First-principles data

formula, space group, theory, net moment [μB/formula unit]
Ta3Se, P4/nmm, rev-vdW-DF2, 0.00